DFT results

Crystal & Space group & System & Method & Electronic specific-heat coefficient γ [mJ/(mol K²)] \\
\hline
TaNb3Ni2 & Fmm2 & - & PBEsol+DMFT & 19.950 \\
Co2Si & Fm-3m & +2% biaxial strain in the (001) plane, other dimensions held & PBEsol+DMFT & 19.281 \\
WMoGe$_{2}$Si$_{2}$ & Amm2 & - & PBEsol+DMFT & 1.410 \\
IrPd & P$\bar{6}$m2 & - & PBEsol+DMFT & 8.246 \\
Ca$_{2}$LuPd$_{7}$P$_{3}$ & I$\bar{4}$m2 & - & PBEsol+DMFT & 11.15 \\
Ni8CuAu3 & P-6m2 & - & PBEsol+DMFT & 162.7 \\
TiRh$_{5}$ & Cmmm & -2% strain applied along the [001] axis & PBEsol+DMFT & 19.062 \\
MoPt2 & I4/mmm & - & PBEsol+DMFT & 4.716 \\